First-principles data

Compound & Space group & Functional & Total spin moment [μB/formula unit] \\
\hline
orthorhombic LiO$_4$SiV & Imma & r2SCAN+U & 0.00 \\
tetragonal MgNa$_2$SnTe$_4$ & I$\bar{4}$ & r2SCAN+rVV10 & 0.00 \\